DFT results

When AlPt$_{2}$MgLi$_{4}$ in P$\bar{4}$m2 is calculated with r²SCAN, the unit cell volume (Z = 1) is 115.1 Å³. We ran r²SCAN on NiMg in Pm$\bar{3}$m and found that its unit cell volume (2 atoms) is 27.44 Å³. When Au$_{2}$BaSiSe$_{4}$ in I222 is calculated with r2SCAN+rVV10, the unit cell volume is 431.4 Å³ and the number of atoms in the cell is 16. When YBaF$_{5}$ in P4/mmm is calculated with PBEsol, the unit cell volume (7 atoms) is 96.83 Å³. We ran r²SCAN on Li2PdSn in F-43m and found that its unit cell volume is 254.2 Å³ and its number of atoms in the cell is 16. We ran HSE06 on SrZrSb2O8 in Cmmm and found that its unit cell volume is 317.5 Å³, its number of formula units Z is 2 and its volume per atom is 13.23 Å³. When perovskite CrCaO$_{3}$ is calculated with r²SCAN, the unit cell volume (Z = 4) is 209.0 Å³. When Ba$_{6}$SiGeO$_{2}$ in P4/mmm is calculated with LDA, the unit cell volume is 287.6 Å³ and the number of formula units Z is 1. We ran B3PW91 on MnPtO3 in R-3 and found that its unit cell volume (hexagonal axes) is 345.4 Å³ and its number of atoms in the cell is 30. When Ta$_{2}$P in Pnma is calculated with PBEsol, the unit cell volume (Z = 4) is 186.1 Å³ and the volume per atom is 15.51 Å³. We ran r2SCANh on PrH2 in Fm-3m and found that its unit cell volume (Z = 4) is 171.8 Å³. When Mo$_{2}$Se$_{3}$Te in P3m1 is calculated with PBE+rVV10L, the unit cell volume is 131.2 Å³ and the number of formula units Z is 1. We ran r²SCAN on FeScGe in Pnma and found that its unit cell volume (Z = 4) is 195.6 Å³. We ran MACE-MPA-0 (machine-learned potential) on PdMo in Pmma and found that its unit cell volume is 61.04 Å³ and its number of atoms in the cell is 4. We ran r²SCAN on Ga$_{7}$Fe$_{16}$Hf$_{6}$ in I4/mmm and found that its unit cell volume (Z = 2) is 832.9 Å³. When CoCu5 in P4/mmm is calculated with MACE-MPA-0 (machine-learned potential), the unit cell volume (Z = 1) is 71.13 Å³.